Mn$_{14}$FeGa (Cmmm, #65) / r2SCAN meta-GGA / per-atom electron population of the occupied Mn(3d) states 5.6 / centre of gravity of the occupied Mn 3d states with respect to the Fermi energy -3.41 eV / per-atom electron population of the occupied Fe(3d) states 6.9 / centre of gravity of the occupied Fe 3d states with respect to the Fermi energy -1.54 eV / per-atom electron population of the occupied Ga(4s) states 1.4 / centre of gravity of the occupied Ga 4s states with respect to the Fermi energy -7.37 eV
BaSrO2 (R-3m) / r2SCAN with HSE06 band edges / p-type doping limit above the VBM 0.49 eV / n-type doping limit (E$_{CBM}$ − E$_{F}$) -0.27 eV
TiPt4Se8Te2 (P3m1) / r2SCAN+D3(BJ) / lattice parameter a 3.763 Å / c-axis length 27.27 Å
Sc3ZrPt4 (I4/mmm) / r2SCAN meta-GGA / visible light transmittance of a 10 nm film 54 % / width of the hyperbolic region 0.00 eV / average interband ε₂ between 800 and 2500 nm 13